Simulation summary

Cu2ClF (P4/mmm); AM05; volume of the conventional unit cell: 54.48 Å³; number of formula units Z: 1
orthorhombic Cu3OCl2 (Imm2, no. 44); DFT-r2SCAN; volume of the conventional unit cell: 195.7 Å³; number of atoms in the cell: 12
chalcopyrite CuInTe2; PET-OMat-S (machine-learned potential); volume of the conventional unit cell: 498.7 Å³; number of formula units Z: 4
trigonal Ni5Cu3Al4 (P3m1, no. 156); MACE-MPA-0 (machine-learned potential); volume of the conventional unit cell: 143.0 Å³; number of formula units Z: 1
Na3SbO4 (P2/c); r2SCAN+rVV10; volume of the conventional unit cell: 191.4 Å³; number of atoms in the cell: 16
K3AgBr2 (I4/mmm); MACE-MPA-0 (machine-learned potential); volume of the conventional unit cell (Z = 2): 472.9 Å³
orthorhombic Ga3AlAs3Sb (Pmm2, no. 25); DFT-PBEsol; volume of the conventional unit cell: 193.3 Å³; number of atoms in the cell: 8
Sr4SeSTe2 (Pmm2); DFT-PBEsol; volume of the conventional unit cell: 256.4 Å³; number of atoms in the cell: 8
rhombohedral Mg5ZnS3Se3 (R3, no. 146); DFT-r2SCAN; volume of the conventional unit cell (hexagonal axes): 859.0 Å³; number of atoms in the cell: 36
Cu2CoGa (F-43m); DFT-r2SCAN; volume of the conventional unit cell: 191.5 Å³; number of formula units Z: 4
HfZn5 (Cmmm); r2SCAN-L; volume of the conventional unit cell: 186.8 Å³; number of atoms in the cell: 12
cubic Ga8P7As (F-43m, no. 216); GFN1-xTB (tight binding); volume of the conventional unit cell: 1451 Å³; number of formula units Z: 4; volume per atom: 22.67 Å³
trigonal NbMoCo8Al2 (P3m1, no. 156); DFT-r2SCAN (remark: doubtful); volume of the conventional unit cell (Z = 1): 148.0 Å³; volume per atom: 12.34 Å³
C15 LaRu2; DFT-r2SCAN; volume of the conventional unit cell (Z = 8): 452.2 Å³
tetragonal Ba2MoCuN (P4/mmm, no. 123); HSEsol (remark: doubtful); volume of the conventional unit cell (5 atoms): 128.7 Å³; volume per atom: 25.74 Å³
monoclinic Ag4Hg2SiGeSe4Te4 (C2, no. 5); MACE-MPA-0 (machine-learned potential); volume of the conventional unit cell: 967.8 Å³; number of formula units Z: 2
LuY (R-3m); DFT-PBE; volume of the conventional unit cell (hexagonal axes, Z = 3): 184.0 Å³; volume per atom: 30.67 Å³
hcp Y; r2SCAN+D3; volume of the conventional unit cell: 66.22 Å³; number of atoms in the cell: 2; volume per atom: 33.11 Å³
wurtzite InP; DFT-PBE; volume of the conventional unit cell (4 atoms): 105.7 Å³
orthorhombic CsCuNpTe3 (Cmcm, no. 63); r2SCAN+rVV10; volume of the conventional unit cell (24 atoms): 828.5 Å³
hexagonal La5Ag3 (P63/mcm, no. 193); DFT-r2SCAN; volume of the conventional unit cell (Z = 2): 494.6 Å³
perovskite-type Sc3BIn; DFT-PBE; volume of the conventional unit cell: 103.2 Å³; number of formula units Z: 1
orthorhombic GeSi2N4 (Imma, no. 74); GFN1-xTB (tight binding); volume of the conventional unit cell: 263.8 Å³; number of formula units Z: 4; volume per atom: 9.421 Å³
cubic Rb2MnI6 (Fm-3m, no. 225); DFT-PBEsol; volume of the conventional unit cell (Z = 4): 1349 Å³
monoclinic HfI3 (C2/m, no. 12); DFT-HSE06; volume of the conventional unit cell: 665.1 Å³; number of atoms in the cell: 16
monoclinic HfSi3C2Ge2 (Cm, no. 8); DFT-PBEsol; volume of the conventional unit cell (16 atoms): 232.1 Å³
tetragonal V2TeO6 (P42/mnm, no. 136); PBE+U; volume of the conventional unit cell: 202.1 Å³; number of atoms in the cell: 18; volume per atom: 11.23 Å³
tetragonal Hf2V2GeSi (P4mm, no. 99); PET-OMat-S (machine-learned potential); volume of the conventional unit cell: 98.00 Å³; number of atoms in the cell: 6
cubic Li5Pd8Pb3 (Pm-3m, no. 221); r2SCAN+rVV10; volume of the conventional unit cell: 247.2 Å³; number of formula units Z: 1
Ba2CuBr6 (I4/mmm); OFR2; volume of the conventional unit cell (18 atoms): 513.6 Å³; volume per atom: 28.54 Å³
IrCo5 (Cm); SevenNet-0 (machine-learned potential); volume of the conventional unit cell (12 atoms): 136.8 Å³
tetragonal NaBiO2 (I41/amd, no. 141); DFT-PBE; volume of the conventional unit cell (16 atoms): 244.9 Å³